DFT results

Al6AuCuLa6Si4 [P-62m, #189] was studied in PBEsol, where its unit cell volume (Z = 1) equals 390.9 Å³.
Ir2Nd [Fd-3m, #227] was studied in LDA, where its unit cell volume equals 429.8 Å³ and its number of formula units Z equals 8.
NaCl-type GdAs was studied in rVV10, where its unit cell volume (Z = 4) equals 208.2 Å³.
Within PET-OMat-S (machine-learned potential), W3P [I-42m] is found to have a volume of the unit cell (Z = 8) of 475.6 Å³ and a volume per atom of 14.86 Å³.
Pb2SnTiO6 [R3m] was studied in PBE, where its cell volume V (hexagonal axes, Z = 3) equals 404.3 Å³.
Within PET-MAD-S 1.6 (machine-learned potential), Al6Zr [Fm-3m, #225] is found to have a unit-cell volume of 521.1 Å³, a number of formula units Z of 4 and a volume per atom of 18.61 Å³.
Within LDA, BaKSF [P4/nmm, #129] is found to have a cell volume V (8 atoms) of 188.6 Å³ and a volume per atom of 23.58 Å³.
GaNaTe2 [I4/mcm, #140] was studied in r2SCANh, where its unit cell volume (16 atoms) equals 465.0 Å³.
Within PET-OMAD-S (machine-learned potential), Si4Sn3Ge [P1, #1] is found to have a volume of the conventional unit cell of 200.9 Å³ and a number of formula units Z of 1.
Mg2SeTe [R3m, #160] was studied in r2SCAN, where its unit cell volume (hexagonal axes) equals 357.4 Å³, its number of atoms in the cell equals 12 and its volume per atom equals 29.79 Å³.
Within r2SCAN, Re2W3Al4O21 [Pc, #7] is found to have a cell volume V of 792.6 Å³, a number of formula units Z of 2 and a volume per atom of 13.21 Å³.
GaInPAs [Pm, #6] was studied in r2SCAN, where its unit cell volume (8 atoms) equals 193.4 Å³.
Within HSE06, Ir3Mg2Sb [P-3m1, #164] is found to have a unit cell volume of 91.15 Å³, a number of atoms in the cell of 6 and a volume per atom of 15.19 Å³.
AlRhLi2 [F-43m, #216] was studied in PBEsol, where its volume of the conventional unit cell equals 209.0 Å³ and its number of atoms in the cell equals 16.
Within GAM, RuCrTa2 [Fm-3m, #225] is found to have a unit-cell volume of 244.5 Å³, a number of formula units Z of 4 and a volume per atom of 15.28 Å³.
AlInSb2 [R3m, #160] was studied in r2SCAN, where its cell volume (hexagonal axes, 12 atoms) equals 387.3 Å³.